Calculated properties

Ca$_3$F$_{10}$Rb$_4$ (#139) / r2SCAN meta-GGA / distance to the convex hull: 3 meV atom⁻¹ / cohesive energy per atom: 4.68 eV per atom / density: 3.46 g/cm^3
ZrTi5C6 (P-3m1) / DFT (PBEsol) / e-ph resistivity at 300 K (I ∥ ab): 14.62 μΩ·cm / c-axis electron-phonon resistivity at 300 K: 15.28 μΩ·cm / electron-phonon coupling strength λ: 0.196 / electron MFP at 300 K: 19.30 nm
β-strontium aluminate (#173), hydrogen in an interstitial position (H$_\text{i}$) / HSE06 hybrid DFT / ε(-/+) − E$_v$: 4.02 eV / E$_c$ − ε(-/+): 1.81 eV
Mo2FeNi6 (C2/m) / r2SCAN meta-GGA / ΔH$_f$: 0.1 eV per atom